Calculated properties

| crystal | space group | functional | result |
|---|---|---|---|
| SrMg₃Rh₂ | P6/mmm, hexagonal | r2SCAN meta-GGA | unit cell volume (6 atoms) 125.7 Å³ |
| Sr₅Ag₄In | P4/mmm, tetragonal | r2SCAN meta-GGA | unit cell volume 304.1 Å³; number of atoms in the cell 10 |
| SnGe5 | Imm2 | DFT (PBEsol) | unit cell volume (Z = 2) 296.7 Å³; volume per atom 24.73 Å³ |
| YCoGeH | P4/nmm, tetragonal | r2SCAN meta-GGA | unit cell volume (8 atoms) 111.9 Å³ |
| FeMoO₄Cl | P4/nmm, tetragonal | r²SCAN+U | unit cell volume (14 atoms) 237.4 Å³; volume per atom 16.96 Å³ |
| SnCd₃Se₄ | P2/c, monoclinic | PET-OMat-S (machine-learned potential) | unit cell volume 396.2 Å³; number of atoms in the cell 16 |
| PdGeIrO6 | P-31c | r2SCAN meta-GGA | unit cell volume 186.3 Å³; number of formula units Z 2; volume per atom 10.35 Å³ |
| CsK₂ScI₆ | R3, rhombohedral | r²SCAN+rVV10 | unit cell volume (hexagonal axes, Z = 3) 1419 Å³ |
| Th₃O₄NH | P3m1, trigonal | r2SCAN meta-GGA | unit cell volume (9 atoms) 132.4 Å³ |
| Sc₂Hf₂GeSe₈ | C2/m, monoclinic | r2SCAN meta-GGA | unit cell volume 663.3 Å³; number of atoms in the cell 26 |
| rock-salt ScN | Fm-3m | optB88-vdW | unit cell volume 91.12 Å³; number of atoms in the cell 8; volume per atom 11.39 Å³ |
| Li₃RhGe | R3m, rhombohedral | r²SCAN+rVV10 | unit cell volume (hexagonal axes, 15 atoms) 207.2 Å³ |
| TaPtSi | Pnma | r2SCAN meta-GGA | unit cell volume (Z = 4) 181.0 Å³ |
| MgZnTe₂ | I4̄2d, tetragonal | DFT (PBE) | unit cell volume 511.0 Å³; number of formula units Z 4 |
| PbIrPAs | P3m1, trigonal | PET-OMat-S (machine-learned potential) | unit cell volume 98.89 Å³; number of formula units Z 1 |
| B1 HfC | - | optB88-vdW | unit cell volume (Z = 4) 98.79 Å³; volume per atom 12.35 Å³ |
| Cd2ZnSe3 | Cc | r²SCAN+rVV10 | unit cell volume 629.3 Å³; number of formula units Z 4; volume per atom 26.22 Å³ |
| W₂Mo₂Ge₃Si₅ | Pm, monoclinic | SevenNet-0 (machine-learned potential) | unit cell volume 171.7 Å³; number of formula units Z 1 |
| Sb₂TeSe₂ | R3m, rhombohedral | rev-vdW-DF2 | unit cell volume (hexagonal axes, Z = 3) 435.2 Å³ |
| Ca₂TiSnPN₃ | Pm, monoclinic | HSE06 hybrid DFT | unit cell volume 118.6 Å³; number of formula units Z 1 |
| Y₈PtIn₂ | C2/m, monoclinic | r2SCAN meta-GGA | unit cell volume 633.2 Å³; number of formula units Z 2 |
| Sc₂RuPd | P4/mmm, tetragonal | DFT (PBEsol) | unit cell volume (4 atoms) 66.20 Å³ |
| MgCd3B8 | P6/mmm | HSE06 hybrid DFT | unit cell volume 127.4 Å³; number of atoms in the cell 12 |
| Cd₄SiSe₆ | Cc, monoclinic | r²SCAN+rVV10 | unit cell volume (44 atoms) 1146 Å³ |